{"formula": "HfCu9In2", "sg": "R-3m", "xc": "r²SCAN", "energy above the hull (EAH) [meV atom⁻¹]": 38, "cohesion energy [eV per atom]": 3.91, "total DOS at the Fermi energy [per eV per atom]": 0.50, "bare Sommerfeld coefficient [mJ/(mol K²)]": 14.2, "mass density [g/cm3]": 9.74, "E_form (SOC) [eV per atom]": -0.058}
{"formula": "Zr2FeRh", "sg": "P4/mmm", "xc": "r²SCAN", "energy above the hull (EAH) [meV atom⁻¹]": 69, "cohesion energy [eV per atom]": 5.82, "total DOS at the Fermi energy [per eV per atom]": 0.62, "bare Sommerfeld coefficient [mJ/(mol K²)]": 5.84, "mass density [g/cm3]": 8.28}